We ran PET-MAD-S 1.6 (machine-learned potential) on BaScAgTe2Se (space group Cmcm) and found that its unit cell volume is 694.2 Å³, its number of formula units Z is 4 and its volume per atom is 28.93 Å³.
When Ti$_{3}$GeO$_{8}$ (space group Immm) is calculated with SevenNet-l3i5 (machine-learned potential), the cell volume V (Z = 2) is 251.1 Å³.
When TaTe$_{4}$ (space group P4/mcc) is calculated with DFT (PBEsol), the cell volume (10 atoms) is 286.4 Å³.
When ordered Pt$_{3}$Al$_{0.5}$Ga$_{0.5}$ (space group I$\bar{4}$2m) is calculated with MACE-MPA-0 (machine-learned potential), the volume of the conventional unit cell is 243.9 Å³ and the number of atoms in the cell is 16.
When InAuMgSe$_{2}$ (space group P2$_{1}$/m) is calculated with r2SCAN+rVV10, the volume of the unit cell (Z = 14) is 1598 Å³.
When ordered In$_{1.5}$Ga$_{0.5}$O$_{3}$ (space group Pmmn) is calculated with r2SCAN meta-GGA, the unit-cell volume (20 atoms) is 248.4 Å³ and the volume per atom is 12.42 Å³.
When Ni$_{4}$MnLaH$_{7}$ (space group F$\bar{4}$3m) is calculated with r2SCAN meta-GGA, the conventional cell volume is 440.4 Å³ and the number of formula units Z is 4.
We ran AM05 on Sn$_{2}$Ni (space group Fm$\bar{3}$m) and found that its cell volume (12 atoms) is 237.2 Å³.